Calculated properties

Crystal	Symmetry	Method	Result
cubic AlIn₃P₄	P4̄3m	r2SCAN	unit cell volume 194.5 Å³; number of formula units Z 1; volume per atom 24.31 Å³
monoclinic ScBi₃Se₄TeS	Cm	r2SCAN+rVV10	cell volume 570.2 Å³; number of formula units Z 2
orthorhombic Ir₃Zn	Imm2	PET-OMat-S (machine-learned potential)	unit-cell volume (Z = 2) 115.3 Å³; volume per atom 14.42 Å³
trigonal ordered Si₁.₅Ge₀.₅C	P3m1	PBEsol	volume of the conventional unit cell (6 atoms) 77.40 Å³
orthorhombic Ta₃VPt₄	Fmm2	r2SCAN+D3(BJ)	conventional cell volume (Z = 4) 498.3 Å³
monoclinic Tl₂Hg₃Se₄	C2/c	r2SCAN+rVV10	unit cell volume 997.9 Å³; number of formula units Z 4; volume per atom 27.72 Å³
tetragonal VFe₂Ni₃	P4/mmm	PBEsol	volume of the conventional unit cell (6 atoms) 65.73 Å³
orthorhombic Rb₃Cu₂MgF₉	Cmcm	r2SCAN	volume of the conventional unit cell (60 atoms) 825.6 Å³
tetragonal Sc₂SbO₂	I4/mmm	MACE-MPA-0 (machine-learned potential)	volume of the unit cell 167.5 Å³; number of formula units Z 2; volume per atom 16.75 Å³
trigonal Ga₂SiN₃	P31m	r2SCAN	unit cell volume (12 atoms) 133.6 Å³
monoclinic V₂Se₃	C2/m	r2SCAN+D3(BJ)	unit cell volume (Z = 4) 387.3 Å³
hexagonal Fe₃Se₄	P6₃/m	PET-OMat-S (machine-learned potential)	volume of the conventional unit cell (Z = 2) 259.0 Å³
tetragonal Mn₃CoAs₂	P4/nmm	r2SCAN	cell volume 176.8 Å³; number of formula units Z 2; volume per atom 14.73 Å³
tolbachite (CuCl2)	C2/m	vdW-DF3-opt2	unit-cell volume 127.8 Å³; number of formula units Z 2; volume per atom 21.30 Å³
spinel ZnGa₂O₄	-	r2SCAN	unit cell volume 577.4 Å³; number of formula units Z 8
orthorhombic KVOF₄	Pna2₁	r2SCAN	unit cell volume (28 atoms) 432.6 Å³
tetragonal AgAu	P4/mmm	PBEsol	volume of the conventional unit cell (Z = 1) 33.48 Å³
monoclinic BaLa₅Ir₃	C2/m	r2SCAN	unit-cell volume 1272 Å³; number of formula units Z 4; volume per atom 35.32 Å³
MgSn5	R32	r2SCAN	unit-cell volume (hexagonal axes, 18 atoms) 466.5 Å³
Sc2InGaO6	P-6m2	LDA	unit-cell volume 117.0 Å³; number of atoms in the cell 10
monoclinic TlAuS₂	P2/c	r2SCAN+rVV10	cell volume 202.5 Å³; number of formula units Z 2; volume per atom 25.31 Å³
hexagonal Sc₂C	P6₃/mmc	PBEsol	unit cell volume 105.7 Å³; number of formula units Z 2
rhombohedral PtAgSn₆	R3̄	r2SCAN	volume of the unit cell (hexagonal axes) 604.8 Å³; number of atoms in the cell 24; volume per atom 25.20 Å³
BeSiP2	Pna21	r2SCAN	cell volume 267.2 Å³; number of atoms in the cell 16; volume per atom 16.70 Å³